Calculated properties

Electrons in Cs2LiAl3F12 [R-3m] was studied in r2SCAN+SOC, where its Seebeck coefficient at 900 K (doping 1e+18 per cm³) equals -548 μV/K, its Seebeck coefficient at 900 K (doping 1e+19 per cm³) equals -352 μV/K and its Seebeck coefficient at 900 K (doping 1e+20 per cm³) equals -167 μV/K.